Calculated properties

DFT-PBEsol predicts that MgAlAsSe in R3m has a cell volume (hexagonal axes) of 292.7 Å³ and a number of formula units Z of 3.

r2SCAN+rVV10 gives S₃BrCl in Pc a cell volume of 270.5 Å³ and a number of atoms in the cell of 10.

DFT (LDA) gives Nb₂V₃Al in R3̄m a cell volume (hexagonal axes) of 262.5 Å³, a number of atoms in the cell of 18 and a volume per atom of 14.58 Å³.

DFT (LDA) gives CaBrF in F-43m a cell volume (Z = 4) of 249.5 Å³.

PBE+D3(BJ) predicts that GaSbI in P3̄m1 has a cell volume of 173.6 Å³, a number of atoms in the cell of 6 and a volume per atom of 28.93 Å³.

PET-OMat-S (machine-learned potential) predicts that MgCdGe₂O₄ in R3m has a cell volume (hexagonal axes) of 351.1 Å³, a number of formula units Z of 3 and a volume per atom of 14.63 Å³.

DFT-PBEsol gives hexagonal diamond Si a cell volume of 80.43 Å³ and a number of atoms in the cell of 4.

r2SCAN+D3(BJ)-ATM predicts that WSnS₃Se in P3m1 has a cell volume (6 atoms) of 125.8 Å³ and a volume per atom of 20.97 Å³.

DFT (LDA) gives TaReS₃Se in P3m1 a cell volume (Z = 1) of 109.6 Å³ and a volume per atom of 18.26 Å³.

DFT-r2SCAN predicts that CsInW₂O₈ in P3̄m1 has a cell volume (Z = 1) of 244.7 Å³.

DFT-r2SCAN predicts that ScAlN₂ in P3m1 has a cell volume of 49.58 Å³ and a number of formula units Z of 1.

DFT-r2SCAN predicts that Ta4Fe3 in P6/mmm has a cell volume of 104.9 Å³, a number of formula units Z of 1 and a volume per atom of 14.98 Å³.

vdW-DF3-opt1 predicts that Hf₄TiC₅ in R3̄m has a cell volume (hexagonal axes) of 356.7 Å³ and a number of formula units Z of 3.

r2SCAN+D3(BJ) gives Mo₃Se₃S₂Te in Cm a cell volume (Z = 2) of 366.0 Å³.

DFT-r2SCAN predicts that OsBe₄Cd₃Sn₈P₁₆ in I4̄ has a cell volume (64 atoms) of 1420 Å³.

DFT-PBEsol gives BiSbSe₃ in Cc a cell volume of 538.6 Å³ and a number of atoms in the cell of 20.

DFT-r2SCAN predicts that NaCdIn₂ in Cmcm has a cell volume (Z = 4) of 410.2 Å³ and a volume per atom of 25.64 Å³.

DFT-PBEsol gives GeCSi₁₀ in Cm a cell volume (Z = 2) of 442.9 Å³.

DFT-PBE predicts that KAg₂PS₄ in I4̄2m has a cell volume (16 atoms) of 375.5 Å³.

DFT-PBEsol gives MnFe₃Pt₂Pd₂ in Pmmm a cell volume (8 atoms) of 108.2 Å³.

DFT-r2SCAN gives WCo₃Si₅ in I4̄m2 a cell volume (18 atoms) of 236.5 Å³.

RPBE predicts that Y₃Fe₅O₁₂ garnet has a cell volume of 1974 Å³ and a number of formula units Z of 8.

DFT-r2SCAN predicts that Ba₃BiRh₂O₉ in P3̄m1 has a cell volume (Z = 1) of 213.9 Å³.

DFT-r2SCAN predicts that InB4P4Sb in I-4 has a cell volume of 301.0 Å³ and a number of formula units Z of 2.